DFT results

We ran DFT-PBEsol on ordered CsCl0.5Br0.5 [P4/mmm] and found that its lowest optical phonon at the zone centre (negative if imaginary) is 27.17 cm⁻¹, its mean electronic relative permittivity is 2.572, its long-wavelength refractive index (mean over directions) is 1.604 and its birefringence (extraordinary less ordinary index) is -0.001. When CdPb4STe4 [R-3m] (+3% [1-100] uniaxial strain) is calculated with MACE-MPA-0 (machine-learned potential), the lowest optical phonon at the zone centre (negative if imaginary) is -28.63 cm⁻¹.